First-principles data

Compound & Space group & Theory & Result \\
\hline
GaMoRu$_{2}$ & Fm-3m & r2SCAN & energy above hull 63 meV/atom; cohesive energy 5.44 eV/atom; states at Fermi level 0.54 per eV per atom; unenhanced Sommerfeld coefficient 5.12 mJ/(mol K²); density 10.79 g/cm³ \\
NiPtCaSi$_{2}$ & I-4m2 & PBEsol+DMFT & electronic heat capacity coefficient γ 7.395 mJ/(mol K²) \\
Ba2HfZrO6 & Fm-3m & r2SCAN & vibrational entropy (50 K) 23 J/(mol K); vibrational entropy (100 K) 78 J/(mol K); vibrational entropy (200 K) 179 J/(mol K); vibrational entropy (298 K) 256 J/(mol K); vibrational entropy (600 K) 414 J/(mol K); vibrational entropy (1000 K) 537 J/(mol K) \\
NiB$_{2}$S$_{4}$O$_{16}$ & C2/c & r2SCAN+U & isochoric heat capacity (50 K) 55 J/(mol K); isochoric heat capacity (100 K) 129 J/(mol K); isochoric heat capacity (200 K) 244 J/(mol K); isochoric heat capacity (298 K) 329 J/(mol K); isochoric heat capacity (600 K) 469 J/(mol K); isochoric heat capacity (1000 K) 529 J/(mol K) \\
ScMgCu$_{3}$Se$_{4}$ & P-43m & r2SCAN & isochoric heat capacity (50 K) 82.8 J/(mol K); isochoric heat capacity (100 K) 151.2 J/(mol K); isochoric heat capacity (200 K) 198.0 J/(mol K); isochoric heat capacity (298 K) 211.5 J/(mol K); isochoric heat capacity (600 K) 221.4 J/(mol K); isochoric heat capacity (1000 K) 223.2 J/(mol K) \\
Nb$_{3}$Te$_{5}$ & P1 & r2SCAN+rVV10 & energy above hull 46 meV/atom; cohesive energy 4.61 eV/atom; states at Fermi level 0.21 per eV per atom; unenhanced Sommerfeld coefficient 3.92 mJ/(mol K²); density 7.46 g/cm³; formation energy with spin-orbit coupling -0.500 eV/atom \\
A15 BiNb$_{3}$ & - & PBEsol+DMFT & electronic heat capacity coefficient γ 3.380 mJ/(mol K²) \\
GeSe$_{2}$O$_{6}$ & Pa-3 & r2SCAN & vibrational entropy (50 K) 12.6 J/(mol K); vibrational entropy (100 K) 44.1 J/(mol K); vibrational entropy (200 K) 110.7 J/(mol K); vibrational entropy (298 K) 168.3 J/(mol K); vibrational entropy (600 K) 297.9 J/(mol K); vibrational entropy (1000 K) 405.0 J/(mol K) \\
Ni$_{2}$Mg$_{3}$O$_{6}$ & I4/mmm & PBEsol+DMFT & electronic heat capacity coefficient γ 43.59 mJ/(mol K²) \\
Sn$_{4}$Au$_{3}$Ba$_{2}$As & P-4m2 & r2SCAN & energy above hull 39 meV/atom; cohesive energy 3.63 eV/atom; states at Fermi level 0.39 per eV per atom; unenhanced Sommerfeld coefficient 9.2 mJ/(mol K²); density 8.80 g/cm³; formation energy with spin-orbit coupling -0.616 eV/atom \\
IrBa$_{2}$N & P4/mmm & r2SCAN+rVV10 & energy above hull 0.0 meV/atom; cohesive energy 4.82 eV/atom; states at Fermi level 0.75 per eV per atom; unenhanced Sommerfeld coefficient 7.04 mJ/(mol K²); density 6.56 g/cm³; formation energy with spin-orbit coupling -0.604 eV/atom \\
Zn$_{7}$Cu$_{5}$ & C2/m & r2SCAN & energy above hull 48 meV/atom; cohesive energy 2.55 eV/atom; states at Fermi level 0.25 per eV per atom; unenhanced Sommerfeld coefficient 7.2 mJ/(mol K²); density 8.44 g/cm³ \\
Ta$_{3}$Zr$_{4}$ & I4/mmm & r2SCAN & energy above hull 141 meV/atom; cohesive energy 6.53 eV/atom; states at Fermi level 1.42 per eV per atom; unenhanced Sommerfeld coefficient 23.52 mJ/(mol K²); density 10.33 g/cm³; formation energy with spin-orbit coupling 0.136 eV/atom \\
Dy4RhCd & F-43m & r2SCAN & energy above hull 0.0 meV/atom; states at Fermi level 0.74 per eV per atom; unenhanced Sommerfeld coefficient 10.50 mJ/(mol K²); density 9.32 g/cm³ \\
VNi3Pt12 & P4/mmm & r2SCAN & energy above hull 15 meV/atom; cohesive energy 5.63 eV/atom; states at Fermi level 1.16 per eV per atom; unenhanced Sommerfeld coefficient 43.7 mJ/(mol K²); density 18.53 g/cm³; formation energy with spin-orbit coupling -0.197 eV/atom \\
In$_{4}$AuNiSr$_{2}$ & Amm2 & r2SCAN & energy above hull 52 meV/atom; cohesive energy 3.17 eV/atom; states at Fermi level 0.43 per eV per atom; unenhanced Sommerfeld coefficient 8.00 mJ/(mol K²); density 7.44 g/cm³; formation energy with spin-orbit coupling -0.525 eV/atom \\